Computed values

formula  space group  system  theory  remark  result  experiment
cubic scandium trialuminide (100)/rhombohedral indium monoselenide (0001) stack  -  -  r2SCAN+rVV10  this method failed a lab check: work of separation  work of separation (WoS) 0.69 J/m^2  -
VWO5  P1  -  PBEsol+DMFT  -  largest lasting magnetic moment of any d shell in the paramagnetic regime 0.931 μB; largest instantaneous d-electron local moment 1.614 μB  -
BaAgAuSnSe4  C2  at 300 K  r2SCAN+rVV10  -  size of cubic forces relative to harmonic forces in per cent for classical thermal motion 23; Γ_4ph as a percentage of Γ_total for heat-carrying phonons 20; percent of lattice heat conduction due to interband phonon tunneling 15  -
Gd1 O3 Sc1  R-3  -  r2SCAN  -  G 66.0 GPa; modulus of elasticity in tension 174 GPa; Poisson coefficient 0.32; crystal density 6.22 g/cc; bulk modulus B 156 GPa; universal anisotropy factor AU 0.40  Gd1 O3 Sc1 (perovskite, Pnma): density 6.638 g/cm³ (from unit-cell volume)
Pb5 Pt6 Sn1  R32  -  r2SCAN  -  lowest zone-centre optic mode frequency (negative when imaginary) 54.12 1/cm  -
Hf3 Nb2 Sc1  P-62m  in the ScHf₃Zr₂ lattice  LDA  -  electronic density of states near the Fermi level (within about 0.2 eV) 1.352 states/eV per atom  -
As4 Ba1 Re6 Ta16  P4/mmm  -  r2SCAN+rVV10  -  decomposition energy ΔEd (compound minus competing phases) 51 meV/atom; electronic DOS g(EF) 0.31 per eV per atom  -
B1 Ge2 Ru2 Y1  P4/mmm  -  r2SCAN  -  Ru–B nearest-neighbor distance 2.07 Å; first-neighbor distance r(Ge–Ge) 2.41 Å; Y–B nearest-neighbor distance 2.72 Å  -
Ba2Cu3AgO4  C2/m  at 3 GPa  r2SCAN  without LO-TO splitting  highest Γ-point phonon frequency 639 1/cm  -
ordered Sn₀.₅Si₀.₁₂₅Ge₀.₃₇₅  Cm  ε = +1% along [001], all other strain components zero  SevenNet-0+D3(BJ) (machine-learned potential)  -  lowest zone-centre optic mode frequency (negative when imaginary) 39.98 1/cm  -
S6 Tb3 Y1  R-3  -  r2SCAN+rVV10  -  electron effective mass m* 1.60 m_e  -
C₂₇H₂₀Br₂O₃  P1  -  r2SCAN+rVV10  -  mean Bader effective charge QB of C 0.09 e; mean Bader effective charge QB of H 0.07 e; mean Bader effective charge QB of O -1.19 e; mean Bader effective charge QB of Br -0.11 e  -
trigonal tellurium(10-10)/rock-salt magnesium oxide (100) stack  -  -  r2SCAN+rVV10  -  work of separation (WoS) 0.351 J/m^2; closest atomic contact across the interface 3.01 Å; dipole potential step across the interface 0.376 eV  -
low-temperature Ru₂Ge₃  -  holes  HSE06  -  thermopower at 600 K for a doping level of 1e+18 cm⁻³ 412 μV K⁻¹; thermopower at 600 K for a doping level of 1e+19 cm⁻³ 222 μV K⁻¹; thermopower at 600 K for a doping level of 1e+20 cm⁻³ 80 μV K⁻¹  -
Zr2WTi2C5  R-3m  at 8 GPa  r2SCAN  -  electronic density of states near the Fermi level (within about 0.4 eV) 0.224 states/eV per atom  -
ordered Ga₀.₇₅Al₀.₂₅As  R3m  in the Ga₃AlP₄ lattice  PBEsol  -  lowest zone-centre optic mode frequency (negative when imaginary) 42.17 1/cm  -
Al5 Ca1 Ni1 Pd1  Imm2  -  r2SCAN  -  formation energy -0.57 eV per atom  -
Ni2 Ti3 V1  Pmma  -  r2SCAN  -  DOS at EF 0.86 per eV per atom  -
Ba5 F2 N4 Nb1  Amm2  -  r2SCAN  -  bulk/shear modulus ratio 2.68; longitudinal sound velocity 4.02 km/s; transverse speed of sound 2.01 km/s; average sound velocity 2.25 km/s; Debye characteristic temperature 240 K; κ_min 0.57 W/m-K  -
Sb2S3  -  sheet, -0.8% uniaxial strain along a shortest lattice vector  HSE06@PBE  -  ionization potential (IP) 5.85 eV  -
Cu1 Rh5 Y6  Cmmm  -  r2SCAN  -  mean Bader effective charge QB of Y 1.60 e; mean Bader effective charge QB of Rh -1.70 e; mean Bader effective charge QB of Cu -1.10 e  -
GaCrRuO6  P42nm  -  r2SCAN+U  -  atomic volume 10.0 Å^3/atom  -
two-layer SnSeS slab  -  -  r2SCAN+rVV10  -  normal stiffness Kn 43.5 GPa/nm; interlayer shear stiffness 15.7 GPa/nm; z_min(upper-layer nuclei) − z_max(lower-layer nuclei) 3.073 Å  -
Cl6 Rb2 S1  Fm-3m  +1% strain applied along the [111] axis  r2SCAN  -  calculated electronic band gap 2.31 eV  -
Ce3 Fe1 In1 S7  P6₃  -  r2SCAN  -  occupied In 5s band center relative to the valence band maximum -7.54 eV; electron occupation of the 5p subshell per indium atom 1.5; electron occupation of the 3p subshell per sulfur atom 4.7; occupied S 3p band center relative to the valence band maximum -3.28 eV  -
Ag2 O3 Se1  P2₁/c  -  r2SCAN  -  second-order elastic constant C44 13.3 GPa; second-order elastic constant C55 5.7 GPa; second-order elastic constant C66 9.7 GPa; second-order elastic constant C15 -2.1 GPa; second-order elastic constant C25 0.5 GPa; second-order elastic constant C35 -0.5 GPa  -
ordered SrMgSi₀.₅Ge₀.₅  Pmc2₁  -  PBEsol  -  lowest zone-centre optic mode frequency (negative when imaginary) 82.75 1/cm  -
In3 Pd1 Pt2 Sc3  P-62m  -  r2SCAN  -  electron occupation of the 5s subshell per indium atom 1.2; EF-referenced center of mass of the occupied In 5s partial DOS -6.05 eV; electron occupation of the 5p subshell per indium atom 2.4; EF-referenced center of mass of the occupied In 5p partial DOS -2.75 eV  -
InAsSe3  Cmc21  As vacancy  r2SCAN+rVV10 with HSE06 band edges  further charges may be stable  charge-state transition level (+/3-) referenced to the VBM 0.47 eV; charge-state transition level (+/3-) under the CBM 0.76 eV  -
C₁₀H₁₂N₂O₈S₂  P-1  under 1.5 GPa  r2SCAN+D3(BJ)  -  lowest zone-centre optic mode frequency (negative when imaginary) 65.49 1/cm  -
cubic Laves phase YbFe₂  Fd-3m  -  r2SCAN  -  volume scaling exponent of the magnetic moment 0.75; bulk modulus B 71.3 GPa  -
Ag1 Nd1 Sn1  P6₃mc  -  r2SCAN  -  optical reflectivity R at 450 nm 45 %; optical reflectivity R at 550 nm 53 %; optical reflectivity R at 633 nm 56 %; optical reflectivity R at 650 nm 57 %  -